DFT results

We ran r2SCAN+rVV10 on monoclinic palladium indium titanium telluride PdInTiTe3 in #11 and found that its ρλ product along the least favorable axis is 136 ×10⁻¹⁶ Ω m².
We ran r2SCAN meta-GGA on Ni3Pt2 in P21/m and found that its ρλ product along the least favorable axis is 11.8 ×10⁻¹⁶ Ω m² and its charge-current spin polarization Pj is 30 %.
We ran r2SCAN meta-GGA on trigonal strontium calcium silicide SrCaSi4 in #164 and found that its ρλ product along the least favorable axis is 63.1 ×10⁻¹⁶ Ω m².
When hexagonal titanium tin antimonide Ti10Sn3Sb3 in #189 is calculated with r2SCAN meta-GGA, the ρλ product along the least favorable axis is 58.2 ×10⁻¹⁶ Ω m² and the charge-current spin polarization Pj is -11 %.
We ran r2SCAN meta-GGA on orthorhombic intermetallic MgAu3Al in #47 and found that its ρλ product along the least favorable axis is 12.4 ×10⁻¹⁶ Ω m².
We ran r2SCAN+rVV10 on La4Ni4Bi3Sb5 in P-4m2 and found that its ρλ product along the least favorable axis is 58.0 ×10⁻¹⁶ Ω m².
When monoclinic Th2Mn2Ge2C in #12 is calculated with r2SCAN meta-GGA, the ρλ product along the least favorable axis is 59.4 ×10⁻¹⁶ Ω m².
When rhombohedral intermetallic Sr2Ca2Zn3 in #166 is calculated with r2SCAN meta-GGA, the ρλ product along the least favorable axis is 34.7 ×10⁻¹⁶ Ω m².
When Ca3Zn11 in Immm is calculated with r2SCAN meta-GGA, the ρλ product along the least favorable axis is 19.1 ×10⁻¹⁶ Ω m².
When orthorhombic intermetallic CaRuZn3 in #63 is calculated with r2SCAN meta-GGA, the ρλ product along the least favorable axis is 19.8 ×10⁻¹⁶ Ω m².
When orthorhombic palladium silver arsenide Pd6Ag5As in #71 is calculated with r2SCAN meta-GGA, the ρλ product along the least favorable axis is 21.7 ×10⁻¹⁶ Ω m².
When tetragonal intermetallic Zr3Rh2 in #123 is calculated with r2SCAN meta-GGA, the ρλ product along the least favorable axis is 23.7 ×10⁻¹⁶ Ω m².